First-principles data

When B1 zirconium carbide(111) surface (outermost layer half a plane of Zr, subsurface C) is calculated with r2SCAN, the surface formation energy is 3.96 J m-2. When ZrC (Fm-3m) is measured, the mean surface energy is 0.9 J/m².

We ran r2SCAN+rVV10 on the (11-20) surface of CdMnTe2 (R3m) and found that its surface formation energy is 0.44 J m-2.